{"formula": "Ag2Al2TeS3", "sg": "C2", "xc": "r2SCAN+rVV10", "total magnetic moment [μB per formula unit]": 0.00}
{"formula": "hexagonal MnCoGe", "sg": "P63/mmc", "xc": "HISS", "magnetic moment per formula unit [μB]": 4.77}
{"formula": "Sc6MnGa2", "sg": "P-62m", "xc": "r2SCAN", "magnetic moment per formula unit [μB]": 0.32}
{"formula": "Y3ZrIn4", "sg": "P4/mmm", "xc": "r2SCAN", "total magnetic moment [μB/formula unit]": 0.77}
{"formula": "Ba4Zr3O10", "sg": "I4/mmm", "xc": "r2SCAN", "net magnetic moment [μB/formula unit]": 0.00}
{"formula": "Sr3CaO4", "sg": "Pm-3m", "xc": "r2SCAN", "net moment [μB/formula unit]": 0.00}
{"formula": "ZnAl2", "sg": "P-3m1", "xc": "r2SCAN", "net moment [μB/formula unit]": 0.00}
{"formula": "Fe4Pd15Sn", "sg": "P4/mmm", "xc": "r2SCAN", "total spin moment [μB/formula unit]": 0.00}
{"formula": "HfZr3N2", "sg": "P-3m1", "xc": "r2SCAN", "remark": "the magnetic order is undecided", "magnetic moment per formula unit [μB]": 0.77}
{"formula": "MoPt2Co", "sg": "P4/mmm", "xc": "PBEsol", "magnetic moment [μB/formula unit]": 2.20}
{"formula": "Ta2Sb", "sg": "P4/nmm", "xc": "r2SCAN", "total magnetic moment per formula unit [μB]": 0.00}
{"formula": "MgSeO4", "sg": "Cmcm", "xc": "r2SCAN+rVV10", "total magnetic moment per formula unit [μB]": 0.00}
{"formula": "CaV2Si2O8", "sg": "P-3c1", "xc": "r2SCAN", "remark": "another spin order may be lower", "net magnetic moment [μB/formula unit]": 4.00}
{"formula": "BeIn2F4", "sg": "Pnma", "xc": "r2SCAN", "net magnetic moment [μB per formula unit]": 0.00}
{"formula": "MgAl2Si2", "sg": "P-3m1", "xc": "r2SCAN", "magnetic moment [μB/formula unit]": 0.00}
{"formula": "L12 FePd3", "sg": "Pm-3m", "xc": "MVS", "total spin moment [μB per formula unit]": 4.39}